Calculated properties

Lu3RhNi2 (P4/mmm) / HSE12s / calculated bandgap 0.00 eV
AuSbSe2 (R-3m) / r2SCAN+rVV10 / E above hull 182 meV/atom / cohesive energy per atom 3.02 eV per atom / crystallographic density Dx 6.67 g/cm³ / formation energy with SOC 0.001 eV per atom
InHf3F15 (R-3c) / r²SCAN / ΔHf -3.81 eV per atom
B-type Sc2O3 (C2/m), Ho on Sc's site, site 4i at 0.14 0 0.49, in the growth that favours it most / r2SCAN with HSE06 band edges / E_f(q = 0, EF = E_VBM) 0.27 eV
Rb3AsF6 (R3) / r²SCAN / electron effective mass mn* (density of states) 5.7 m0 / effective conduction band density of states (300 K) 3.5e+20 per cm³ / energy difference between the first and second conduction bands 0.54 eV / hole effective mass mh* 16 m0 / hole density-of-states effective mass 20 m0 / valence band effective density of states Nv at 300 K 2.3e+21 per cm³
YAgGe (P63mc) / HSE / volume 21.1 Å3/atom
MgCoCl4·8H2O (P-1) / r2SCAN+U+rVV10 / Néel temperature TN 2.1 K / mean-field transition temperature TMF 4.4 K / Curie-Weiss temperature θCW -4.6 K / magnon bandwidth 0.78 meV / maximum magnon velocity 0.66 km/s / spin-wave velocity along the slowest direction 0.21 km/s
BiTaS4 (C2/m) / r2SCAN+rVV10 / C46 -18.0 GPa
monoclinic RbTaO3 (C2/m), N_O, 4i, frac. coords. 0.12 0 0.45, growth conditions minimizing the defect's E_form / r2SCAN with HSE06 band edges (remark: further charges may be stable) / E_f(q = +3, EF = E_VBM) -2.97 eV / E_f(q = +2, EF = E_VBM) -1.29 eV / E_f(q = +1, EF = E_VBM) 0.55 eV / E_f(q = 0, EF = E_VBM) 2.38 eV / E_f(q = -1, EF = E_VBM) 4.30 eV
CaMg2Rh (Pnma) / r²SCAN / modulus of rigidity 25.0 GPa / elastic modulus (E) 65.3 GPa / Poisson's coefficient ν 0.31 / crystallographic density Dx 3.65 g/cm³ / hydrostatic bulk modulus 56.5 GPa / universal anisotropy factor AU 0.40
YCrB4 (Pbam), (100)-oriented surface, top layer B (out of YCrB2), then B, YCrB (out of YCrB2) and B / r²SCAN / m_loc of the uppermost Cr sites 1.22 μB
defect chalcopyrite HgGa2Se4 / HSE / ΔHf -0.62 eV per atom
Ba2Ag2SbP (P-6m2), T = 600 K / r2SCAN+rVV10 (remark: These force constants put the top of the spectrum at 240 cm⁻¹, where frozen waves give 228, so the fit is doubtful) / grain-interior phonon thermal conductivity parallel to a at 100 nm grain size 0.84 W/m·K / κL along b in a single 100 nm grain 0.84 W/m·K / single-grain lattice thermal conductivity κl (c axis, 100 nm grain) 0.64 W/m·K
LaPdO3 (R-3c) / r²SCAN / Pd magnetic moment 0.17 μB
4H-SiC (P63mc), Cl on C's site next to P on Si's site / HSE (remark: Cl_C–P_Si(+4) may not be converged) / (4+/3+) level relative to the valence band maximum 0.15 eV / (4+/3+) level's depth below the conduction band minimum 2.99 eV
Fe14AlGe (Cmmm) / r²SCAN / magnetic moment per atom 2.24 μB/atom